[r2SCAN] In3AlF6 [Immm]: net moment per formula unit = 0.00 μB
[PBEsol] Ni9CrSc2 [P4/mmm, No. 123] (remark: another spin order may be lower): magnetic moment = 0.76 μB per formula unit
[r2SCAN] Al6PtLu17O36 [P1, No. 1] (remark: the magnetic order is undecided): net moment = 1.00 μB/formula unit
[r2SCAN] Mn5Pd6Sb [P2/m]: net moment = 0.00 μB/formula unit
[r2SCAN] Hf2ScN3 [I4/mmm, No. 139]: net moment per formula unit = 0.00 μB
[r2SCAN] KMo3S3 [P63/m]: net moment per formula unit = 0.00 μB
[r2SCAN] TiLi2TeO6 [Pnn2, No. 34]: net moment = 0.00 μB/formula unit
[PBE] InVLu [Fmm2, No. 42]: total magnetic moment per formula unit = 0.00 μB
[r2SCAN+rVV10] AuNaP [Cmce, No. 64]: magnetic moment = 0.00 μB/formula unit
[TPSS] FeAu3F7 [Cmmm] (remark: another spin order may be lower): magnetic moment = 4.01 μB per formula unit
[r2SCAN] HfMgAg2O4 [C2/m, No. 12]: total magnetic moment = 0.00 μB per formula unit
[r2SCAN+rVV10] magnesium orthotellurate [R3, No. 146]: net magnetic moment per formula unit = 0.00 μB
[r2SCAN+U] TiIn2NiO6 [R3, No. 146]: magnetic moment = 0.00 μB per formula unit
[LDA] Ni2PuSi2 [I4/mmm, No. 139]: net moment per formula unit = 0.00 μB
[r2SCAN] RuKTeO6 [P312, No. 149] (remark: not the ground state): magnetic moment = 3.00 μB per formula unit
[r2SCAN] neptunium monotelluride [Fm-3m, No. 225] (remark: other calculations of this phase find no net moment): magnetic moment = 4.53 μB per formula unit